Computed values

Within r²SCAN, NaCl-type lanthanum monotelluride is found to have a lowest zone-center optical phonon frequency of 148 cm-1 and a maximum phonon frequency ω_max at the Gamma point (no NAC) of 148 cm-1. Within optB88-vdW, TiMo₃S₄Se₄ [P3m1] (remark: doubtful: it includes the strain energy of another functional's geometry) is found to have a ΔE_f of -0.96 eV atom⁻¹. ScIn2VO6 [R3] was studied in r²SCAN+U, where its Weiss temperature θ_W equals -3.5 K. Within r²SCAN, 3R beta-copper(I) thiocyanate [R3m] is found to have a powder SHG coefficient of 13.5 pm/V, a maximum second-order NLO coefficient d for co-polarized fundamental and SH waves of 31.0 pm/V and a Miller δ of 0.290 pm/V. Within r²SCAN with HSE06 band edges, the oxygen self-interstitial in geikielite (magnesium titanate) (remark: further charges may be stable) is found to have a transition level (3+/4+) below E_c of 5.17 eV, a transition level (1+/3+) above E_v of 0.85 eV, a transition level (1+/3+) below E_c of 4.46 eV, a donor level (0/1+) above E_v of 1.37 eV and a donor level (0/1+) below E_c of 3.94 eV. an AuZn/3C-SiC(100) stack was studied in r²SCAN with HSE06 band edges (remark: this method failed its lab check), where its E_c − E_F at the interface equals 0.15 eV and its E_F − E_v at the interface equals 2.07 eV. Sc6TeSe2S3 [C2/m] was studied in r²SCAN, where its C11 equals 197 GPa, its C12 equals 34.4 GPa, its C13 equals 43.6 GPa, its C22 equals 151 GPa, its C23 equals 86.2 GPa and its C33 equals 144 GPa. GaAl₁₅Sb₁₆O₄₈ [R3] was studied in HSE, where its bandgap calculated with spin–orbit coupling (SOC) equals 3.86 eV. TiRu3O8 [Immm] was studied in r²SCAN, where its fractional change in magnetic moment per fractional change in volume equals 1.06 and its bulk modulus equals 255 GPa. SmPtGa [Pnma] was studied in r²SCAN, where its shear modulus equals 30.6 GPa, its modulus of elasticity equals 84.3 GPa, its transverse contraction ratio equals 0.38, its mass per unit volume equals 11.4 g/cc, its bulk modulus equals 114 GPa and its universal anisotropy index A^U equals 0.97. ScW₂Mo₈ [C2/m] was studied in r²SCAN, where its width of the photon-energy range with hyperbolic dispersion equals 0.00 eV and its avg. Im ε_inter for λ from 800 to 2500 nm equals 51. sodium dithionate [P3̄1m] was studied in r²SCAN, where its average Bader volume of Na equals 8.4 Å³, its average Bader volume of S equals 5.4 Å³ and its average Bader volume of O equals 17.7 Å³. Within r²SCAN+rVV10, amorphous SiO₀.₇₈₁N₀.₈₁₃ (remark: a learned potential made the glass) is found to have a dens. of 2.74 g/cc. Within r²SCAN, Na₂CeYS₄ [P2/m] is found to have an energy above the convex hull of 7 meV/atom, an E_coh of 4.87 eV atom⁻¹ and a mass per unit volume of 3.52 g/cc. Sr₃Ta₂O₇ [I4/mmm] was studied in r²SCAN, where its wavelength of the reflectance dip equals 510 nm and its reflectance at the dip minimum equals 1 %. Ca₂VO₄Cl [Pbcm] (at 600 K) was studied in r²SCAN, where its a-axis phonon thermal conductivity κ_ph equals 1.1 W/(m K), its LTC along the b-axis equals 1.7 W/(m K) and its κ_L,c equals 1.3 W/(m K).